DFT results

DFT (r2SCAN) gives InAlSb2 (space group P63mc) a volume of the unit cell of 241.3 Å³ and a number of atoms in the cell of 8. PET-OMat-S+D3(BJ) (machine-learned potential) gives Rb2SnO2 (space group P212121, No. 19) a volume of the unit cell of 480.6 Å³ and a number of atoms in the cell of 20. DFT (r2SCAN) predicts that Pd8Cu (space group I4/mmm, No. 139) has a volume of the unit cell of 262.4 Å³ and a number of atoms in the cell of 18. DFT-PBEsol predicts that Hf6NO (space group P-3) has a volume of the unit cell of 404.5 Å³ and a number of formula units Z of 3. HSEsol gives bct indium metal a volume of the unit cell of 50.84 Å³ and a number of atoms in the cell of 2. r²SCAN+rVV10 gives InSnTe (space group R-3m) a volume of the unit cell (hexagonal axes) of 645.1 Å³ and a number of formula units Z of 6. PET-OMAD-S (machine-learned potential) gives ZnV4GaC2 (space group P-6m2) a volume of the unit cell (Z = 1) of 92.29 Å³. DFT (r2SCAN) gives Ta3TiVN5 (space group P3m1) a volume of the unit cell (10 atoms) of 101.6 Å³ and a volume per atom of 10.16 Å³. DFT-PBEsol gives BaRuZnGe2 (space group I-4m2, No. 119) a volume of the unit cell of 208.9 Å³ and a number of atoms in the cell of 10. DFT (r2SCAN) gives Bi2CdNpO8 (space group Cmmm) a volume of the unit cell (Z = 2) of 355.7 Å³. DFT (r2SCAN) predicts that LuZrPd2 (space group Fm-3m, No. 225) has a volume of the unit cell of 308.2 Å³ and a number of formula units Z of 4. DFT (r2SCAN) gives Pr6Dy9H4O15F11 (space group Cm) a volume of the unit cell of 1244 Å³ and a number of formula units Z of 2.